First-principles data

Crystal  Space group  System  expt.  Method  Remark  Result
SrAl2Ge2  P-3m1  -  -  r2SCAN  -  stiffness matrix element C11 137 GPa; stiffness matrix element C12 30.2 GPa; stiffness matrix element C13 26.0 GPa; stiffness matrix element C33 113 GPa; stiffness matrix element C44 38.9 GPa; stiffness matrix element C14 9.6 GPa
YScIn₆  No. 123  -  -  r2SCAN  -  T_c (μ* = 0.10) 1.6 K; T_c (μ* = 0.16) 0.47 K
EuHfS3  Pnma  at 300 K  -  r2SCAN  -  intragranular κ_lat along the a axis (grain size 100 nm) 2.0 W/m-K; lattice thermal conductivity κ_L of an individual 100 nm crystallite along the b axis 1.7 W/m-K; κ_L along c in a single 100 nm grain 1.7 W/m-K
La₂AsS  No. 123  -  -  HISS  -  softest optical mode frequency at q = 0 (negative if unstable) 87.06 cm⁻¹
TbNi₄As₂  No. 136  -  -  r2SCAN  -  ρ × λ (worst axis) 22.1 ×10⁻¹⁶ Ω m²
Mg₂Ta₂VO₈  No. 15  -  -  r2SCAN+U  -  first moment of the normalized magnesium partial phonon density of states 332 cm⁻¹; first moment of the normalized tantalum partial phonon density of states 181 cm⁻¹; first moment of the normalized vanadium partial phonon density of states 247 cm⁻¹; first moment of the normalized oxygen partial phonon density of states 463 cm⁻¹
a-Fe₇₂Zr₁₃P₉Co₆  -  -  -  r2SCAN  a learned potential made the glass  harmonic vibrational heat capacity per unit mass at 500 K 0.412 kJ/(kg K); harmonic vibrational heat capacity per unit mass at 600 K 0.416 kJ/(kg K)
Fe₅Sn  No. 65  -  -  r2SCAN+rVV10  -  mass density 8.39 g/cm3; energy relative to the most stable decomposition products 80 meV/atom; cohesive energy E_c 4.60 eV/atom; DOS(E_F) 0.55 per eV per atom
AlAsO₄  No. 109  -  AlAsO4 (alarsite, P3121): density 3.32 g/cm³  r2SCAN  -  energy above hull (E_hull) 22 meV/atom; cohesive energy E_c 5.12 eV/atom; mass density 5.12 g/cm3
elpasolite Rb₂NaYF₆  -  -  -  r2SCAN  -  CBM effective mass 0.52 mₑ
Nb₇Ni₆ mu phase  -  -  -  r2SCAN  -  Ni-site V_zz -0.70 ×10²¹ V/m²; Ni quadrupolar asymmetry parameter η_Q 0.31; magnitude of the Ni quadrupole coupling constant 2.74 MHz; Ni NQR frequency ν_NQR (highest line) 1.39 MHz
AsS₂  No. 12  +2% uniaxial strain along [010]  -  r2SCAN+D3(BJ)  -  CBM effective mass 0.59 mₑ
ZrMo₂  No. 194  -  -  r2SCAN  -  ρ × λ (worst axis) 14.3 ×10⁻¹⁶ Ω m²
NbNiSi  No. 62  element: Ni  -  r2SCAN, harmonic  -  square root of the one-axis MSD of nickel atoms at 298 K calculated with the r²SCAN functional 0.068 Å
CaZrFe₄Si₄  No. 123  -  -  r2SCAN  -  d ln M/d ln V 0.90; modulus of hydrostatic compression 124 GPa
Na₃GaAs₂  No. 72  -  -  r2SCAN+rVV10 shifted to the HSE06 gap  -  a-axis refractive index at 589 nm 3.46; refractive index for 589 nm light polarised parallel to the b-axis 3.47; n_c(589 nm) 3.59
MgCdTeSe  No. 9  -  -  r2SCAN+rVV10 and r2SCAN  -  highest longitudinal piezoelectric constant e 0.21 C m⁻²; effective d_33 along the optimum direction 5.2 pC/N; largest shear piezoelectric strain coefficient 9.0 pC/N; magnitude of d_h 0.4 pC/N; maximum longitudinal piezoelectric voltage coefficient 67.2 mV m/N; maximum k_t² 0.8 %
SnGeSeTe  No. 166  R-3m order with 25% unlike pairs  -  AM05  -  average DOS within approximately ±0.4 eV of the Fermi level 0.084 states/eV per atom
NbH  No. 66  -  -  vdW-DF3-opt2  -  V/N 10 A^3/atom
NaSm₃GeS₇  No. 173  -  -  r2SCAN  -  highest electromechanical coupling k² in the thickness-shear mode 16.5 %; maximum clamped-film piezoelectric constant e_31,f 1.33 C m⁻²; energy-harvesting figure of merit FOM_max 9.0 GPa
TiCoP(0 1 0) surface  No. 62  3.5 Å film  -  HSE06  -  computed band-gap energy 0.0 eV
Hg₃CdTe₄  No. 31  -  -  r2SCAN+rVV10  -  vibrational contribution to the free energy at 50 K 13 meV/atom; vibrational contribution to the free energy at 200 K -36 meV/atom; vibrational contribution to the free energy at 298 K -86 meV/atom; vibrational contribution to the free energy at 600 K -282 meV/atom; vibrational contribution to the free energy at 1000 K -603 meV/atom
melt-quenched amorphous 52.1ZrO₂–22.9SiO₂–20.8HfO₂–4.2La₂O₃ (mol%)  -  -  -  r2SCAN with HSE06's shift  a learned potential made the glass  computed Tauc optical gap 5.335 eV; refractive index at a wavelength of 633 nm 2.025
K₂AuPO₄  No. 11  at 300 K  -  r2SCAN  -  size of cubic forces relative to harmonic forces in per cent for classical thermal motion 16
Rb₄TlF₅  No. 79  -  -  r2SCAN  -  computed band-gap energy 5.0 eV
Ba₂Cu₂GaF₁₂  No. 2  at 300 K  -  r2SCAN  -  intragranular κ_lat along the a axis (grain size 100 nm) 1.6 W/m-K; lattice thermal conductivity κ_L of an individual 100 nm crystallite along the b axis 1.4 W/m-K; κ_L along c in a single 100 nm grain 1.4 W/m-K
PbGa₂O₄(0 1 0) surface  No. 40  -  -  r2SCAN  -  surface energy 0.9 J/m²
Mg₂ScTaN₄  No. 10  -  -  HSE06  -  clamped-ion dielectric permittivity ε(∞) 7.23; real part of the refractive index 2.69; birefringence magnitude 0.420; below-bandgap Fresnel reflectance 0.210; electronic polarisability 13.8 Å³ per formula unit
TiPdAl  No. 194  +1% biaxial strain in the (0001) plane  -  HSE06  -  computed band-gap energy 0.0 eV
SrTe2  I4/mcm  (100) surface, 10.4 Å film  -  HSE06  -  computed band-gap energy 1.7 eV
VTe₂  No. 12  -  -  r2SCAN  -  magnetic transition temperature (MFA) 613 K; Curie–Weiss temperature 613 K; total magnon bandwidth W_mag 439 meV
Sc2WO6  P42/mnm  -  -  r2SCAN  -  formation energy per atom -3.2 eV/atom